Computed values

Compound, Symmetry, System, Functional, Remark, Result
olivine-type Mg₂SiSe₄, -, "lithium-on-magnesium substitution, site 4c at 0.23 0.25 0.49", r2SCAN with HSE06 band edges, further charges may be stable, unpaired electrons (charge 0) 1; unpaired electrons (charge -1) 0.00
orthorhombic BiMg₂O₂(PO₄), "Pnma, #62", "lithium-on-magnesium substitution, site 4c at 0.41 0.25 0.8", r2SCAN with HSE06 band edges, further charges may be stable, unpaired electrons (charge 0) 1; unpaired electrons (charge -1) 0.00
rhombohedral CdSnF₆, "R3̄, #148", cadmium antisite on the tin site, r2SCAN with HSE06 band edges, further charges may be stable, unpaired electrons (charge 0) 2; unpaired electrons (charge -1) 1; unpaired electrons (charge -2) 0.00
triclinic Rb₂(C₆HO₄Cl₂)₂(C₆H₂O₄Cl₂)·6H₂O, "P1̄, #2", "vacancy on the carbon sublattice, site 2i at 0.48 0.1 0.15", r2SCAN+rVV10 with HSE06 band edges, -, unpaired electrons (charge +1) 1; unpaired electrons (charge 0) 0.00
γ-Ge₃N₄, -, silicon-on-nitrogen substitution, r2SCAN with HSE06 band edges, -, unpaired electrons (charge +3) 0.00; unpaired electrons (charge +2) 1; unpaired electrons (charge +1) 0.00; unpaired electrons (charge 0) 1; unpaired electrons (charge -1) 0.00
LiGeSe2, P-1, "Ge vacancy, site 2i at 0.07 0.62 0.95", r2SCAN with HSE06 band edges, further charges may be stable, unpaired electrons (charge +2) 0.00; unpaired electrons (charge +1) 1; unpaired electrons (charge 0) 0.00; unpaired electrons (charge -2) 0.00
cubic In₇GaP₈, "F4̄3m, #216", "vacancy on the phosphorus sublattice, site 16e at 0.88 0.88 0.88", r2SCAN+rVV10 with HSE06 band edges, -, unpaired electrons (charge +1) 0.00; unpaired electrons (charge 0) 1; unpaired electrons (charge -1) 0.00
Y3IrO6, R-3, "F on O's site, site 18f at 0.04 0.21 0.4", r2SCAN with HSE06 band edges, -, unpaired electrons (charge +1) 0.00; unpaired electrons (charge 0) 1; unpaired electrons (charge -1) 0.00
orthorhombic ScTaO₄, "Pnc2, #30", magnesium-on-scandium substitution, r2SCAN with HSE06 band edges, further charges may be stable, unpaired electrons (charge +1) 0.00; unpaired electrons (charge 0) 1; unpaired electrons (charge -1) 0.00
AgCu2NbSe4, P-42m, F on Se's site, r2SCAN+rVV10 with HSE06 band edges, -, unpaired electrons (charge +1) 0.00; unpaired electrons (charge 0) 1; unpaired electrons (charge -1) 0.00
In3AlSb4, I-42m, interstitial Sb, r2SCAN+rVV10 with HSE06 band edges, -, unpaired electrons (charge +1) 0.00; unpaired electrons (charge 0) 1; unpaired electrons (charge -1) 0.00
rhombohedral CsRbPtH₂, "R3m, #160", vacancy on the platinum sublattice, r2SCAN+rVV10 with HSE06 band edges, -, unpaired electrons (charge +2) 0.00; unpaired electrons (charge +1) 1; unpaired electrons (charge 0) 0.00